{"compound": "Ta2AlC(0001) [P63/mmc]/CaCN2(11-20) [R-3m] interface, coincidence cell 3", "method": "r²SCAN+rVV10", "remark": "this method failed a lab check: work of separation", "work of separation [J/m²]": 1.56}
{"compound": "NdOCl(001) [P4/nmm]/Ca4Al6O13(100) [I-43m] interface", "method": "r²SCAN+rVV10", "work of separation [J/m²]": 0.58, "shortest distance across [Å]": 2.35, "interface dipole [eV]": 0.88}
{"compound": "PbTiO3(100) [P4mm]/MgGeP2(001) [I-42d] interface", "method": "r²SCAN+rVV10", "work of separation [J/m²]": 1.13, "shortest distance across [Å]": 1.94, "interface dipole [eV]": -0.727}
{"compound": "Fm-3m NdTe(100) on Fm-3m LaBi(100)", "method": "r²SCAN+rVV10", "work of separation [J/m²]": 1.36, "shortest distance across [Å]": 3.21, "contact potential [eV]": -0.93}
{"compound": "TiSi(110) [Pnma]/La2SiO5(10-1) [P21/c] interface", "method": "r²SCAN+rVV10", "remark": "this method failed a lab check: work of separation", "work of separation [J/m²]": 1.38}
{"compound": "In2O3(110) [Ia-3]/MgTiO3(10-14) [R-3] interface", "method": "r²SCAN+rVV10", "work of separation [J/m²]": 1.56, "shortest distance across [Å]": 1.91, "interface dipole [eV]": -0.58}
{"compound": "LaOF(100) [P4/nmm]/LaTaO4(100) [P21/c] interface", "method": "r²SCAN+rVV10", "work of separation [J/m²]": 2.06, "shortest distance across [Å]": 2.35, "interface dipole [eV]": -1.15}
{"compound": "Ta(110) [Im-3m]/YCuO2(10-10) [P63/mmc] interface", "method": "r²SCAN+rVV10", "remark": "this method failed a lab check: work of separation", "work of separation [J/m²]": 2.41}
{"compound": "Mg(10-11) [P63/mmc]/RbDyS2(10-14) [R-3m] interface", "method": "r²SCAN+rVV10", "remark": "this method failed a lab check: work of separation", "work of separation [J/m²]": 0.463}
{"compound": "TiO2(101) [P42/mnm]/La2Pd2O5(110) [P42/m] interface", "method": "r²SCAN+rVV10", "work of separation [J/m²]": 1.71, "shortest distance across [Å]": 1.90}
{"compound": "P63mc CdSe(10-10) on P-3m1 BaMg2Sb2(0001)", "method": "r²SCAN+rVV10", "work of separation [J/m²]": 0.68, "shortest distance across [Å]": 2.57, "interface dipole [eV]": 1.29}
{"compound": "P42/mnm IrO2(110) on Fm-3m RbCl(100)", "method": "r²SCAN+rVV10", "remark": "this method failed a lab check: work of separation", "work of separation [J/m²]": 0.739}
{"compound": "Re(0001)/CoSi(110) interface", "method": "r²SCAN+rVV10", "work of separation [J/m²]": 4.35, "work of adhesion (at most twice the metal's surface energy) [J/m²]": 4.35, "contact angle [degrees]": 69, "spacing [Å]": 1.69}
{"compound": "AlInAs2(112) [P-4m2] [zincblende (110)]/TlBr(110) [Pm-3m] interface", "method": "r²SCAN+rVV10", "work of separation [J/m²]": 0.59, "shortest distance across [Å]": 2.50, "interface dipole [eV]": 1.00}
{"compound": "Pm-3m PrMg(110) on Pbam Bi2Al4O9(010)", "method": "r²SCAN+rVV10", "remark": "this method failed a lab check: work of separation", "work of separation [J/m²]": 3.34}
{"compound": "Fm-3m GeTe(100) on C2/m BiSe2(100)", "method": "r²SCAN+rVV10", "work of separation [J/m²]": 0.48, "shortest distance across [Å]": 2.71}
{"compound": "CaCl2(100) [Pnnm]/LiNbO3(11-20) [R3c] interface", "method": "r²SCAN+rVV10", "work of separation [J/m²]": 0.805, "shortest distance across [Å]": 2.24, "interface dipole [eV]": 0.956}
{"compound": "R-3m Y2C(0001) on Fm-3m ZrO2(111)", "method": "r²SCAN+rVV10", "remark": "this method failed a lab check: work of separation", "work of separation [J/m²]": 1.86}
{"compound": "In(101)/B-terminated MgB2(0001) interface", "method": "r²SCAN+rVV10", "work of separation [J/m²]": 2.34, "work of adhesion (at most twice the metal's surface energy) [J/m²]": 1.03, "contact angle [degrees]": 0, "spacing [Å]": 2.20}
{"compound": "Au(111)/Ta3N5(110) interface", "method": "r²SCAN+rVV10", "remark": "this method failed its lab check", "work of separation [J/m²]": 1.05, "work of adhesion (at most twice the metal's surface energy) [J/m²]": 1.05, "contact angle [degrees]": 98}
{"compound": "Re(0001) [P63/mmc]/Ho2O2Se(0001) [P-3m1] interface", "method": "r²SCAN+rVV10", "remark": "this method failed a lab check: work of separation", "work of separation [J/m²]": 1.59}
{"compound": "NiAl(110) [Pm-3m]/W5Si3(110) [I4/mcm] interface", "method": "r²SCAN+rVV10", "work of separation [J/m²]": 3.77, "shortest distance across [Å]": 2.33, "contact potential [eV]": 0.18}
{"compound": "Cmc21 Al4CO4(110) on F-43m ZnS(110)", "method": "r²SCAN+rVV10", "work of separation [J/m²]": 0.61, "shortest distance across [Å]": 1.97, "interface dipole [eV]": 0.41}
{"compound": "Fm-3m LaS(100) on F-43m BP(110)", "method": "r²SCAN+rVV10", "remark": "this method failed a lab check: work of separation", "work of separation [J/m²]": 1.47}